First-principles data

According to DFT (LDA), InGeSbS [P3m1] has a unit-cell volume (Z = 1) of 104.2 Å³ and a volume per atom of 26.06 Å³.
At the DFT (PBEsol) level, CaFe2Si2 [I4/mmm] shows a unit-cell volume of 148.7 Å³ and a number of atoms in the cell of 10.